Simulation summary

According to r2SCAN+rVV10, lutetium(III) selenide (Lu2Se3) in Fddd has a cell volume of 2121 Å³ and a number of atoms in the cell of 80.

According to Stillinger-Weber (force field), S1 Te1 Zn2 in P-4m2 has a unit cell volume (4 atoms) of 96.92 Å³.

At the PW91 level, Ag1 Li1 in P6_3/mmc shows a unit-cell volume (Z = 2) of 66.44 Å³.

According to DFT (PBE), spinel MnFe2O4 in Fd-3m has a cell volume V (Z = 8) of 602.6 Å³.

According to DFT (r2SCAN), half-Heusler LiInSn in F-43m has a volume of the unit cell of 303.2 Å³ and a number of atoms in the cell of 12.

According to r2SCAN+D3(BJ)-ATM, NbSn2Se5S in Cm has a volume of the conventional unit cell of 459.5 Å³, a number of atoms in the cell of 18 and a volume per atom of 25.53 Å³.

According to r2SCAN+rVV10, Al2 As1 Sb1 in I-42d has a unit cell volume of 412.2 Å³ and a number of atoms in the cell of 16.

At the DFT (PBE) level, Al9 Cd1 Co1 Mo1 in P-6m2 (remark: doubtful) shows a volume of the unit cell of 199.0 Å³ and a number of atoms in the cell of 12.

According to DFT-LDA, lithium orthotantalate (Li3TaO4) in C2/m has a unit cell volume (Z = 2) of 144.1 Å³ and a volume per atom of 9.004 Å³.

At the PET-MAD-S 1.6 (machine-learned potential) level, Ag1 Au2 in P-3m1 shows a cell volume V (3 atoms) of 53.00 Å³.

According to rev-vdW-DF2, antimony oxybromide (SbOBr) in P4/nmm has a unit cell volume (Z = 2) of 120.2 Å³.

At the DFT (PBEsol) level, orthorhombic ruthenium diboride shows a conventional cell volume of 53.03 Å³ and a number of atoms in the cell of 6.